Cu4CdZnSn2S8 [P-42m]; HSE06 with independent particles, at long wavelengths; zero-frequency IPA birefringence from the HSE06 band structure 0.110; static refractive index (HSE06, independent-particle approximation) 2.58